Calculated properties

* NaSb in P21/c: SevenNet-l3i5 (machine-learned potential) volume of the conventional unit cell 490.0 Å³, number of formula units Z 8, volume per atom 30.62 Å³
* Al6Pd5 in Immm: r²SCAN volume of the unit cell 328.2 Å³, number of atoms in the cell 22, volume per atom 14.92 Å³